DFT results

Formula & Symmetry & Functional & Remark & Result \\
\hline
tetragonal Ni$_{3}$O$_{4}$Sr & No. 123 & r2SCAN & - & volume of the conventional unit cell (Z = 1) 104.1 Å³ \\
trigonal O$_{8}$Si$_{3}$Sn & No. 143 & rigid-ion Morse (force field) & - & volume of the conventional unit cell 221.9 Å³; number of atoms in the cell 12 \\
CaAuP & P63/mmc & PBEsol & - & volume of the conventional unit cell (6 atoms) 121.5 Å³ \\
trigonal Ag$_{2}$Cd$_{2}$LaSb$_{4}$Sc & No. 156 & r2SCAN & - & volume of the conventional unit cell (Z = 2) 539.8 Å³ \\
TmGaO3 & P63/mmc & r2SCAN & - & volume of the conventional unit cell 119.6 Å³; number of formula units Z 2 \\
tetragonal MgS$_{4}$SiTl$_{2}$ & No. 121 & AM05 & - & volume of the conventional unit cell (16 atoms) 379.1 Å³ \\
orthorhombic BaNb$_{2}$O$_{6}$ & No. 20 & r2SCAN & - & volume of the conventional unit cell (72 atoms) 992.9 Å³ \\
trigonal Ga$_{2}$Ge$_{2}$Te$_{5}$ & No. 164 & rVV10 & - & volume of the conventional unit cell (9 atoms) 257.0 Å³ \\
Cu2OF2 & Fddd & r²SCAN+U & - & volume of the conventional unit cell 580.8 Å³; number of atoms in the cell 40; volume per atom 14.52 Å³ \\
rhombohedral La$_{2}$O$_{6}$SnTi & No. 148 & PBEsol & - & volume of the conventional unit cell (hexagonal axes, 30 atoms) 425.8 Å³ \\
Mg3P & Pm-3m & PBEsol & - & volume of the conventional unit cell (Z = 1) 74.55 Å³; volume per atom 18.64 Å³ \\
monoclinic Co$_{3}$GeNiSi$_{3}$ & No. 6 & PBEsol & - & volume of the conventional unit cell (8 atoms) 94.59 Å³ \\
monoclinic Cu$_{5}$Ni & No. 12 & PBEsol & - & volume of the conventional unit cell 134.7 Å³; number of atoms in the cell 12; volume per atom 11.22 Å³ \\
rock-salt ClLi & - & CHGNet 0.3.0 (machine-learned potential) & - & volume of the conventional unit cell 136.2 Å³; number of atoms in the cell 8 \\
tetragonal BiCa$_{4}$ClSe$_{2}$ & No. 139 & PBEsol & - & volume of the conventional unit cell 435.2 Å³; number of formula units Z 2 \\
rhombohedral AlInSb$_{2}$ & No. 160 & LDA & - & volume of the conventional unit cell (hexagonal axes) 369.3 Å³; number of atoms in the cell 12; volume per atom 30.77 Å³ \\
tetragonal AgAl & No. 123 & r2SCAN & - & volume of the conventional unit cell (Z = 1) 32.82 Å³; volume per atom 16.41 Å³ \\
Sc3AlO6 & P-3m1 & PBEsol & - & volume of the conventional unit cell (Z = 1) 115.8 Å³ \\
rhombohedral La$_{4}$O$_{12}$Ti$_{3}$ & No. 148 & HSE06 & - & volume of the conventional unit cell (hexagonal axes, 57 atoms) 696.5 Å³ \\
orthorhombic Si$_{4}$Ti$_{5}$ & No. 62 & PBEsol & - & volume of the conventional unit cell (Z = 4) 532.4 Å³; volume per atom 14.79 Å³ \\
orthorhombic YZr$_{3}$ & No. 25 & rev-vdW-DF2 & - & volume of the conventional unit cell (Z = 1) 98.71 Å³ \\
trigonal CdGeO$_{6}$Te & No. 149 & r2SCAN & - & volume of the conventional unit cell 107.7 Å³; number of formula units Z 1; volume per atom 11.97 Å³ \\
rhombohedral BiFeO$_{3}$ & No. 161 & PET-OMat-S (machine-learned potential) & not the ground state & volume of the conventional unit cell (hexagonal axes, Z = 6) 387.9 Å³ \\
trigonal BiGa$_{2}$P & No. 156 & PET-OMAD-S (machine-learned potential) & - & volume of the conventional unit cell 101.6 Å³; number of atoms in the cell 4 \\